Compound & Symmetry & Method & Result \\
\hline
monoclinic C$_2$H$_4$K$_2$N$_8$O$_2$ & P2$_1$/c, #14 & DFT-HSE06 & computed direct gap E$_g$^dir 5.62 eV; computed SOC-corrected band gap 5.46 eV \\
tetragonal MnRh$_6$Pt intermetallic & P4/mmm, #123 & DFT-r2SCAN & Mn spin moment magnitude (with SOC) 3.73 Bohr magnetons \\